Ca1 In2 Pd5 (space group I4/mmm) by r²SCAN → resistivity–mean free path product along the worst axis 14.4 ×10⁻¹⁶ Ω m²
VCrAlC (space group R3m) by r²SCAN → d_NN(Cr–C) 1.98 Å, d_NN(V–C) 2.00 Å, d_NN(Cr–Al) 2.71 Å
N2 V3 (space group R-3c) by r²SCAN → ε_2^inter(3 eV) 14, ε_2^inter(5 eV) 6.4
Au1 Cl1 K4 O1 (space group Cmcm) by r²SCAN+rVV10 → unsigned quadrupole coupling constant (QCC) of Cl 1.70 MHz, highest nuclear quadrupole resonance frequency of chlorine 0.861 MHz